Computed values

At the PET-OMat, harmonic (on a structure that the potential relaxed and DFT didn't) level, ThCoH4 (F-43m) (element: H) shows a lowest optical phonon at Γ (negative if imaginary) by a learned potential of 119 cm⁻¹, a highest phonon at Γ without the LO shift by a learned potential of 1936 cm⁻¹, a lowest phonon among the waves that double the cell (negative if imaginary) by a learned potential of -15 cm⁻¹, a most imaginary phonon (negative, or 0 if there is none) by a learned potential of -35 cm⁻¹ and a top of the phonon spectrum by a learned potential of 1936 cm⁻¹.
At the PET-OMat, harmonic (on a structure that the potential relaxed and DFT didn't) level, Li7U2N6 (Cmmm) shows a lowest optical phonon at Γ (negative if imaginary) by a learned potential of 92 cm⁻¹, a highest phonon at Γ without the LO shift by a learned potential of 685 cm⁻¹, a lowest phonon among the waves that double the cell (negative if imaginary) by a learned potential of 20 cm⁻¹, a most imaginary phonon (negative, or 0 if there is none) by a learned potential of 0 cm⁻¹, a top of the phonon spectrum by a learned potential of 761 cm⁻¹ and a mean phonon frequency by a learned potential of 332 cm⁻¹.
According to a learned potential, harmonic, on a structure that the potential relaxed and DFT didn't, NaVF3 (R3) has a lowest optical phonon at Γ (negative if imaginary) by a learned potential of 31 cm⁻¹, a highest phonon at Γ without the LO shift by a learned potential of 505 cm⁻¹, a lowest phonon among the waves that double the cell (negative if imaginary) by a learned potential of -27 cm⁻¹, a most imaginary phonon (negative, or 0 if there is none) by a learned potential of -27 cm⁻¹ and a top of the phonon spectrum by a learned potential of 543 cm⁻¹.